Computed values

## GaIn₃La₈ [Cmc2₁]
DFT (r2SCAN) results
ρλ along the worst axis: 45.7 ×10⁻¹⁶ Ω m²

## Pd6Te [R-3m]
DFT (r2SCAN) results
ρλ along the worst axis: 13.9 ×10⁻¹⁶ Ω m²

## Ni₁₇Ca₂ [R-3m]
DFT (r2SCAN) results
ρλ along the worst axis: 14.5 ×10⁻¹⁶ Ω m²
transport spin polarization: 48 %

## PtFe₂Ti [P4/mmm]
DFT (r2SCAN) results
ρλ along the worst axis: 13.1 ×10⁻¹⁶ Ω m²
transport spin polarization: -47 %

## AlPt₄Sr₂Ge₃ [P-4m2]
DFT (r2SCAN) results
ρλ along the worst axis: 43.7 ×10⁻¹⁶ Ω m²

## V7Zn [R-3m]
DFT (r2SCAN) results
ρλ along the worst axis: 10.3 ×10⁻¹⁶ Ω m²
transport spin polarization: -2 %

## Y2CoCu [P21/m]
DFT (r2SCAN) results
ρλ along the worst axis: 35.7 ×10⁻¹⁶ Ω m²

## NiLa₂PN [P2₁/m]
DFT (r2SCAN) results
ρλ along the worst axis: 111 ×10⁻¹⁶ Ω m²

## Ir₅CoV₆ [C2/m]
DFT (r2SCAN) results
ρλ along the worst axis: 42.5 ×10⁻¹⁶ Ω m²
transport spin polarization: 0.0 %

## InHf₂Mg [P4/mmm]
DFT (r2SCAN) results
ρλ along the worst axis: 16.2 ×10⁻¹⁶ Ω m²

## Pd₇S₄ [P2₁2₁2]
DFT (r2SCAN) results
ρλ along the worst axis: 37.0 ×10⁻¹⁶ Ω m²

## AlHf₃N [Cmcm]
DFT (r2SCAN) results
ρλ along the worst axis: 57.1 ×10⁻¹⁶ Ω m²